DFT results

## Rb₂TeBr₃ClI₂ in Cm
PBEsol results
cell volume: 656.4 Å³
number of formula units Z: 2
volume per atom: 36.47 Å³

## LuBiO₄ in I4₁/a
r2SCAN results
volume of the unit cell: 305.0 Å³
number of formula units Z: 4

## ErCl₃ (erbium trichloride) in C2/m
PBEsol results
unit cell volume: 509.0 Å³
number of formula units Z: 4

## rocksalt barium monoselenide in Fm3̄m
optB86b-vdW results
unit-cell volume: 286.3 Å³
number of atoms in the cell: 8

## NaAgB₂C₂ in P3̄m1
PBEsol results
volume of the conventional unit cell: 57.59 Å³
number of formula units Z: 1

## CaAu3Ga in I4mm
PBEsol results
unit cell volume: 204.5 Å³
number of atoms in the cell: 10

## AuBi3O6 in P2/m
SevenNet-l3i5+D3(BJ) (machine-learned potential) results
cell volume: 153.3 Å³
number of atoms in the cell: 10

## Ba4BiS2 in Cmcm
r2SCAN+rVV10 results
conventional cell volume: 1089 Å³
number of formula units Z: 4

## CaMg₃O₄ in Cmmm
PBEsol results
cell volume (Z = 2): 167.2 Å³

## PNbSe₄ in Cmmm
PET-MAD-S 1.6 (machine-learned potential) results
unit-cell volume: 277.5 Å³
number of formula units Z: 2

## PuTaN₃ in Pnma
r2SCAN results
volume of the unit cell (20 atoms): 248.6 Å³
volume per atom: 12.43 Å³

## Ta₃Nb₂Ru₃ in Cmmm
r2SCAN results
conventional cell volume (Z = 2): 259.6 Å³

## PdRhF₆ in R3̄
r2SCAN results
unit cell volume (hexagonal axes): 293.5 Å³
number of formula units Z: 3

## cubic perovskite caesium lead fluoride
r2SCAN results
volume of the unit cell: 113.0 Å³
number of formula units Z: 1

## CrSCl in Pmmn
r2SCAN+rVV10 results
unit cell volume: 119.6 Å³
number of atoms in the cell: 6

## TaMoGe2Si2 in Amm2
TM results
unit-cell volume: 174.7 Å³
number of atoms in the cell: 12

## ZnIn₂SnN₄ in Pmm2
r2SCAN results
conventional cell volume (8 atoms): 116.8 Å³
volume per atom: 14.60 Å³

## C₃H₃S₂I in P1̄
r2SCAN+D4 results
volume of the conventional unit cell (Z = 2): 317.3 Å³

## Zr₄SiCdC₂ in P6̄m2
PBEsol results
cell volume V: 134.7 Å³
number of formula units Z: 1

## CsRbInBiI₆ in F4̄3m
HSE06 results
cell volume V (Z = 4): 2006 Å³

## Y5TaRu6 in Immm
r2SCAN results
unit cell volume: 451.0 Å³
number of atoms in the cell: 24
volume per atom: 18.79 Å³

## AgAl₄Si in I4₁/amd
PBEsol results
unit cell volume (24 atoms): 436.6 Å³

## SnSi₆C in Pm
PET-MAD-S 1.6 (machine-learned potential) results
volume of the unit cell: 148.2 Å³
number of formula units Z: 1

## Na₂NiV₂F₁₄ in C2/m
PBE+U results
unit cell volume: 522.5 Å³
number of atoms in the cell: 38